Calculated properties

Crystal	Symmetry	Case	Method	Result
Ni2SnO4	Fd-3m	-	PBEsol+DMFT at 600 K	minimum of the magnetic-ion character at the VBM and at the CBM (DMFT, 0 if gapless or if the gap is set by a wide band) 0.00 %
tetragonal MnS2	P42/nmc, tetragonal	double counting: fixed, bands: r2scan, kelvin: 300	r²SCAN+DMFT at 300 K with a fixed double counting	minimum of the magnetic-ion character at the VBM and at the CBM (DMFT, 0 if gapless or if the gap is set by a wide band) 0.00 %
orthorhombic MnFe2Sn3	Cmmm, orthorhombic	-	r²SCAN+DMFT at 600 K with a fixed double counting	minimum of the magnetic-ion character at the VBM and at the CBM (DMFT, 0 if gapless or if the gap is set by a wide band) 0.00 %
hexagonal WFe2	P63/mmc, hexagonal	-	r²SCAN+DMFT at 600 K with a fixed double counting	minimum of the magnetic-ion character at the VBM and at the CBM (DMFT, 0 if gapless or if the gap is set by a wide band) 0.00 %; average long-lived magnetic moment of the Fe atoms from DMFT 0.64 μB